DFT results

LaScIn₂O₆ (space group R3̄, no. 148) by DFT-PBEsol => c33 188.9 GPa, c44 43.56 GPa, Poisson's ratio from the Hill-averaged bulk and shear moduli 0.309, isotropic aggregate V_P 5.932 km s⁻¹, transverse elastic wave velocity in the polycrystal 3.118 km s⁻¹, Debye temperature from elastic constants 421.4 K
SrSnV₂O₈ (space group C2/c, no. 15), lithium-for-strontium substitution (Li_Sr) by r²SCAN with HSE06 band edges (remark: further charges may be stable) => PL FWHM (300 K, electron capture, initial charge 0) 0.64 eV
RbFeTeO₆ (space group P312, no. 149) by r²SCAN+U => unsigned on-site spin magnetic moment (Fe, w/ SOC) 2.76 Bohr magnetons, net spin magnetisation including spin-orbit coupling 3.00 μB per formula unit
CsRbK2V2O7 (space group C2/m) by DFT-r2SCAN => number of 5p electrons per cesium atom in filled states 5.9, DOS-weighted average of E − E_VBM over occupied Cs 5p states -6.38 eV, number of 4p electrons per rubidium atom in filled states 6.0, DOS-weighted average of E − E_VBM over occupied Rb 4p states -8.77 eV, number of 3p electrons per potassium atom in filled states 6.0, DOS-weighted average of E − E_VBM over occupied K 3p states -12.01 eV
Rb₂SiP₄O₁₃ (space group P1̄, no. 2) by DFT-r2SCAN => strongest infrared line wavenumber 916 1/cm, integrated molar absorption coefficient of the strongest IR band 1741 km/mol, summed IR intensity ΣI_IR 13393 km/mol, highest LO frequency of the IR-active modes 1339 1/cm
PrAlO₃ (101̄4) covered by PbSe (110) by r²SCAN+rVV10 with HSE06 band edges (remark: 4f levels left out) => VBO (PbSe relative to PrAlO₃) 2.81 eV, CBO (PbSe relative to PrAlO₃) -2.32 eV
AgMg₂InS₄ (space group Cm, no. 8) by DFT-r2SCAN (remark: signs depend on the cell's orientation) => ionic contribution to the Pockels coefficient r31 2.20 pm/V, ionic contribution to the Pockels coefficient r62 -0.40 pm/V, ionic contribution to the Pockels coefficient r23 1.29 pm/V, ionic contribution to the Pockels coefficient r53 1.16 pm/V, ionic contribution to the Pockels coefficient r11 1.10 pm/V, ionic contribution to the Pockels coefficient r21 0.64 pm/V
RbLiBaCl₄ (space group P2₁/m, no. 11) by r²SCAN+rVV10 shifted to the HSE06 gap => photon energy hν at the 1 per micron onset of direct absorption 6.73 eV, calculated optical absorption onset relative to E_g 0.35 eV, photon energy hν at the 10 per micron onset of direct absorption 7.40 eV, direct absorption coefficient at 589 nm 0.00 per μm, ideal PCE at 0.5 μm absorber thickness (direct transitions only) 0.0 %